compound & space group & theory & result \\
\hline
monoclinic Sr$_{4}$RhBr$_{3}$ & P2/c & r2SCAN+rVV10 & Rh-site V$_{zz}$ -9.97 ×10²¹ V/m²; quadrupole asymmetry parameter for rhodium 0.08 \\
Rb2PdPoO6 & P-3m1 & r2SCAN & O-site V$_{zz}$ -14.2 ×10²¹ V/m²; quadrupole asymmetry parameter for oxygen 0.34; magnitude of e²qQ/h at the O site 8.81 MHz; highest ν$_{NQR}$(O) 2.59 MHz \\
cubic Hf$_{3}$NbO & Pm$\bar{3}$m & r2SCAN & Hf-site V$_{zz}$ 10.9 ×10²¹ V/m²; quadrupole asymmetry parameter for hafnium 0.00; magnitude of e²qQ/h at the Hf site 887 MHz; highest ν$_{NQR}$(Hf) 190 MHz; Nb-site V$_{zz}$ 0.00 ×10²¹ V/m²; O-site V$_{zz}$ 0.00 ×10²¹ V/m² \\
tetragonal Fe$_{2}$Ir$_{6}$Zn & P4$_{2}$/mnm & r2SCAN & Fe-site V$_{zz}$ -1.97 ×10²¹ V/m²; quadrupole asymmetry parameter for iron 0.78; Zn-site V$_{zz}$ -2.07 ×10²¹ V/m²; quadrupole asymmetry parameter for zinc 0.04; magnitude of e²qQ/h at the Zn site 6.11 MHz; highest ν$_{NQR}$(Zn) 1.83 MHz \\
tetragonal ordered CuGa$_{0.5}$Al$_{0.5}$Se$_{2}$ & I$\bar{4}$2m & r2SCAN & Cu-site V$_{zz}$ -1.55 ×10²¹ V/m²; quadrupole asymmetry parameter for copper 0.00; magnitude of e²qQ/h at the Cu site 8.23 MHz; highest ν$_{NQR}$(Cu) 4.11 MHz; Ga-site V$_{zz}$ 1.16 ×10²¹ V/m²; quadrupole asymmetry parameter for gallium 0.00 \\
monoclinic CuPdSe$_{4}$ & C2/m & r2SCAN & Cu-site V$_{zz}$ -2.06 ×10²¹ V/m²; quadrupole asymmetry parameter for copper 0.22; magnitude of e²qQ/h at the Cu site 11.0 MHz; highest ν$_{NQR}$(Cu) 5.53 MHz \\
monoclinic Ba$_{2}$AsSe$_{5}$ & Cm & r2SCAN+rVV10 & Ba-site V$_{zz}$ 3.05 ×10²¹ V/m²; quadrupole asymmetry parameter for barium 0.67; magnitude of e²qQ/h at the Ba site 17.4 MHz; highest ν$_{NQR}$(Ba) 9.31 MHz; As-site V$_{zz}$ 9.26 ×10²¹ V/m²; quadrupole asymmetry parameter for arsenic 0.46 \\
Ca2CoTe4O10Cl2 & P-1 & r2SCAN+U & Ca-site V$_{zz}$ 2.81 ×10²¹ V/m²; quadrupole asymmetry parameter for calcium 0.72; magnitude of e²qQ/h at the Ca site 2.77 MHz; highest ν$_{NQR}$(Ca) 0.561 MHz; Co-site V$_{zz}$ -9.01 ×10²¹ V/m²; quadrupole asymmetry parameter for cobalt 0.63 \\
triclinic Ca$_{2}$FeAl$_{2}$HSi$_{4}$BO$_{16}$ & P$\bar{1}$ & r2SCAN+U & B-site V$_{zz}$ -0.58 ×10²¹ V/m²; quadrupole asymmetry parameter for boron 0.73; magnitude of e²qQ/h at the B site 0.567 MHz; highest ν$_{NQR}$(B) 0.308 MHz \\
tetragonal Fe$_{3}$CuAl$_{4}$ & P4/mmm & r2SCAN & Cu-site V$_{zz}$ -2.60 ×10²¹ V/m²; quadrupole asymmetry parameter for copper 0.00; magnitude of e²qQ/h at the Cu site 13.8 MHz; highest ν$_{NQR}$(Cu) 6.92 MHz \\
orthorhombic Pd$_{6}$Cu$_{2}$Ag & Fmmm & r2SCAN & Cu-site V$_{zz}$ -0.77 ×10²¹ V/m²; quadrupole asymmetry parameter for copper 0.26; magnitude of e²qQ/h at the Cu site 4.09 MHz; highest ν$_{NQR}$(Cu) 2.07 MHz; Ag-site V$_{zz}$ -1.91 ×10²¹ V/m²; quadrupole asymmetry parameter for silver 0.59 \\
orthorhombic CuAsTe$_{2}$ & Pnma & r2SCAN+rVV10 & As-site V$_{zz}$ -11.5 ×10²¹ V/m²; quadrupole asymmetry parameter for arsenic 0.11; magnitude of e²qQ/h at the As site 86.8 MHz; highest ν$_{NQR}$(As) 43.5 MHz; Cu-site V$_{zz}$ -0.69 ×10²¹ V/m²; quadrupole asymmetry parameter for copper 0.40 \\